At the r2SCAN level, NbNi2 (I4/mmm) shows a modulus of elasticity in shear of 72.4 GPa, a Young's modulus (Y) of 196 GPa, a Poisson ratio of 0.35, a calculated density of 8.96 g/cc, an incompressibility K of 217 GPa and a Ranganathan–Ostoja-Starzewski anisotropy index of 1.9. At the r2SCAN with HSE06 band edges level, a vacancy on the phosphorus sublattice in MgP2 (P43212) (8b position, fractional coordinates 0.02, 0.02, 0.63) shows a luminescence band width at room temperature for capture of a hole by the defect with charge 0 of 0.44 eV.